crystal	space group	theory	result
ScNi31	I4/mmm	r2SCAN	conventional cell volume (64 atoms) 688.6 Å³; volume per atom 10.76 Å³
tetragonal Li₂Be(NH₂)₄	I4̄2m	HSE06	conventional cell volume 227.7 Å³; number of formula units Z 2
trigonal CrTiSi₃C₅	P3m1	PET-OMat-S (machine-learned potential)	conventional cell volume (10 atoms) 112.3 Å³
CsHgZn3As3	Pmm2	PBEsol+D3	conventional cell volume 185.3 Å³; number of atoms in the cell 8; volume per atom 23.17 Å³
NbCu	R-3m	PBE	conventional cell volume (hexagonal axes) 93.12 Å³; number of atoms in the cell 6; volume per atom 15.52 Å³
Mo5B6	Cmmm	MACE-MPA-0 (machine-learned potential)	conventional cell volume 219.3 Å³; number of atoms in the cell 22
tetragonal Ag₂PbPAs	P4mm	LDA	conventional cell volume (Z = 1) 115.2 Å³
monoclinic silver iridium fluoride AgIrF₇	C2	r2SCAN	conventional cell volume (36 atoms) 595.4 Å³
TiMoAl2	Pmmm	EAM (force field)	conventional cell volume (4 atoms) 69.62 Å³
RuFeS4	P2/m	r2SCAN	conventional cell volume 86.94 Å³; number of formula units Z 1; volume per atom 14.49 Å³
Ba2CdWO6	I4/m	PBEsol	conventional cell volume 288.5 Å³; number of formula units Z 2; volume per atom 14.43 Å³
NbW3S7Se	Cm	rev-vdW-DF2	conventional cell volume 442.7 Å³; number of atoms in the cell 24